Computed values

compound  symmetry  system  experimental value  theory  remark  result
AlAs with 20% InAs, doped with 10^19 cm⁻³ Cd and 10^18.7 cm⁻³ Te, grown at 900 °C with anion share 0.85  -  -  -  VASP (PBEsol with hybrid band edges)  in holes, at the solubility limit  log10 of the maximum achievable doping in cm⁻³ 18.04
NbS4  #15  -  NbS4 (amorphous): density = 3.38 g/cm³ (mechanochemically prepared powder, gas pycnometry)  HSEsol  -  calculated smallest direct band-gap energy Eg,dir 1.34 eV; volumetric mass density 3.09 g/cm3
B2 LuAu  Pm-3m  +1.5% biaxial strain in the (001) plane  -  DFT-PBEsol  -  volumetric mass density 14.45 g/cm3; mean nearest-neighbour distance 3.028 Å; minimum first-shell distance around Au 3.028 Å; maximum distance from Au to its first-shell neighbors 3.028 Å; out-of-plane strain ε⊥ for the (001) orientation -1.458 %
CeCoGa  #62  -  -  DFT (r2SCAN)  -  largest site-resolved magnetic moment 1.07 μB; abs(P(EF)) 22 %
CdI2-type MgBr2  -  two-dimensional (2D) nanosheet, 2-layer  -  PBE+D3  -  cleavage energy 0.27 J m-2
Ba3Mg6Bi5Sb  P3m1  face: (0 0 1)  -  a search for surface states (r2SCAN)  -  calculated combined extension of occupied and unoccupied surface states into the gap 0.00 eV; calculated energy by which filled surface states extend into the bandgap 0.00 eV; calculated extent of unoccupied surface states into the band gap 0.00 eV
WRu2  I4/mmm  -  -  PET-MAD-S 1.6 (machine-learned potential)  -  volume per atom 14.4 A^3/atom
Co2Fe3Cl14  #1  -  -  r2SCAN+rVV10  -  volumetric mass density 3.04 g/cm3; E_compound − E_competing phases 40 meV per atom; cohesive energy per atom 3.33 eV per atom
VSnS3Se  #8  two-dimensional (2D) nanosheet, 2-layer  -  PBE+D3(BJ)  -  cleavage energy 0.41 J m-2
L21 NbRu2Al  -  niobium-site tantalum (Ta(Nb)), 1 out of 8  -  DFT (r2SCAN)  -  mean density of states in a window of roughly ±0.4 eV centred on EF 0.066 states/eV per atom
ScInAlN3  P3m1  +1% uniaxial strain along [0001]  -  HSE03  -  calculated energy gap 2.65 eV
Lu2MgO4  #227  -  -  DFT (r2SCAN)  -  net spin moment 0.00 μB/atom